First-principles data

When Cs3CeSc2S6 [C2/m, no. 12] is calculated with r2SCAN+rVV10, the closest Sc–S contact distance is 2.64 Å, the closest Ce–S contact distance is 2.83 Å and the closest Cs–S contact distance is 3.35 Å.
We ran r2SCAN+rVV10 on InH4F [C2/c, no. 15] and found that its minimum H–H interatomic distance is 0.74 Å and its closest In–F contact distance is 2.16 Å.
When BaSrMnS3 [Pnma, no. 62] is calculated with r2SCAN+rVV10, the closest Mn–S contact distance is 2.39 Å, the closest Sr–S contact distance is 2.93 Å and the closest Ba–S contact distance is 3.15 Å.
When Rh2Pt8Ag [C2/m] is calculated with DFT-r2SCAN, the closest Rh–Pt contact distance is 2.72 Å, the minimum Pt–Pt interatomic distance is 2.73 Å and the closest Pt–Ag contact distance is 2.80 Å.
We ran DFT-r2SCAN on CaCoNiSi2 [I-4m2] and found that its closest Co–Si contact distance is 2.28 Å, its closest Ni–Si contact distance is 2.28 Å and its closest Ca–Si contact distance is 3.06 Å.
When C14H8Br2F2O2 [P21/c] is calculated with r2SCAN+rVV10, the closest C–H contact distance is 1.08 Å, the minimum C–C interatomic distance is 1.33 Å, the closest C–O contact distance is 1.33 Å, the closest C–F contact distance is 1.35 Å and the closest C–Br contact distance is 1.90 Å.
When LaFeSb2 [Pmma, no. 51] is calculated with DFT-r2SCAN, the minimum Fe–Fe interatomic distance is 2.59 Å, the closest Fe–Sb contact distance is 2.68 Å, the minimum Sb–Sb interatomic distance is 3.04 Å and the closest La–Sb contact distance is 3.25 Å.
We ran DFT-r2SCAN on NpNi2Ge2 [I4/mmm, no. 139] and found that its closest Ni–Ge contact distance is 2.35 Å and its closest Np–Ge contact distance is 3.13 Å.
We ran r2SCAN+U on Rb3Na2NpF9 [P-3m1, no. 164] and found that its closest Np–F contact distance is 2.17 Å, its closest Na–F contact distance is 2.20 Å and its closest Rb–F contact distance is 2.70 Å.
When In3SnTe4 [I4/mmm, no. 139] is calculated with r2SCAN+rVV10, the closest In–Te contact distance is 3.09 Å and the closest Sn–Te contact distance is 3.12 Å.
When YPd14Bi [P4/mmm, no. 123] is calculated with DFT-r2SCAN, the minimum Pd–Pd interatomic distance is 2.78 Å, the closest Pd–Bi contact distance is 2.84 Å and the closest Y–Pd contact distance is 2.84 Å.
When BaRhGa3 [Imma, no. 74] is calculated with DFT-r2SCAN, the closest Rh–Ga contact distance is 2.46 Å and the closest Ba–Ga contact distance is 3.40 Å.
We ran DFT-r2SCAN on Ac2SeSF2 [P-3m1, no. 164] and found that its closest Ac–F contact distance is 2.51 Å, its closest S–F contact distance is 3.18 Å and its closest Ac–Se contact distance is 3.29 Å.
We ran DFT-r2SCAN on Na3Cd2PtO6 [C2/m, no. 12] and found that its closest Pt–O contact distance is 2.00 Å, its closest Cd–O contact distance is 2.30 Å and its closest Na–O contact distance is 2.33 Å.
When TbIr4B4 [P42/n, no. 86] is calculated with DFT-r2SCAN, the minimum B–B interatomic distance is 1.84 Å, the closest Ir–B contact distance is 2.08 Å and the closest Tb–B contact distance is 2.87 Å.
When RbEuGaTe3 [Cmcm, no. 63] is calculated with r2SCAN+rVV10, the closest Ga–Te contact distance is 2.61 Å, the closest Eu–Te contact distance is 3.21 Å and the closest Rb–Te contact distance is 3.68 Å.